| crystal | space group | theory | result |
|---|---|---|---|
| tetragonal MnVF$_6$ | P4$_2$nm, no. 102 | r2SCAN+U | volume of the unit cell 215.2 Å³; number of atoms in the cell 16 |
| tetragonal Al$_2$SbAs | P$\bar{4}$m2, no. 115 | DFT (PBE) | volume of the unit cell 106.8 Å³; number of formula units Z 1; volume per atom 26.70 Å³ |
| orthorhombic PdAgSn$_8$ | C222, no. 21 | DFT (PBEsol) | unit cell volume (20 atoms) 484.4 Å³ |
| Hf6ZrTiC2N6 | Pm | DFT (PBE) | volume of the unit cell 188.7 Å³; number of atoms in the cell 16 |
| monoclinic Cd$_2$CoNpO$_6$ | P2$_1$/c, no. 14 | r2SCAN+U | unit-cell volume 246.6 Å³; number of atoms in the cell 20 |
| HgMg3STe3 | P3m1 | MACE-MPA-0 (machine-learned potential) | unit-cell volume (8 atoms) 257.6 Å³; volume per atom 32.20 Å³ |
| tetragonal Lu$_{13}$Co$_{18}$H$_{24}$ | P4/mmm, no. 123 | DFT (r2SCAN) | conventional cell volume 599.0 Å³; number of atoms in the cell 55 |
| rhombohedral Sc$_2$SbTe | R3m, no. 160 | DFT (r2SCAN) | cell volume (hexagonal axes) 309.2 Å³; number of formula units Z 3; volume per atom 25.77 Å³ |
| Ca2Y2BeN4 | C2/m | DFT (r2SCAN) | unit-cell volume 530.3 Å³; number of formula units Z 4 |
| trigonal Tc$_2$Pt$_3$B$_2$ | P$\bar{3}$m1, no. 164 | DFT (PBEsol) | volume of the conventional unit cell (7 atoms) 85.75 Å³ |
| LiCaCrF6 | P-31c | r2SCAN+U | unit cell volume 219.2 Å³; number of atoms in the cell 18 |
| ZrTiSe4 | P2/m | r2SCAN+D3(BJ) | unit cell volume 142.0 Å³; number of formula units Z 1 |